Ca2BrCl7 (P1) / optB88-vdW / average volume per atom 26.4 Å³ per atom
Sr2CdTeO6 (P21/c) / r2SCAN / theoretical density 6.18 g/cc / decomposition energy ΔEd (compound minus competing phases) -30 meV/atom / cohesive energy Ec 4.57 eV atom⁻¹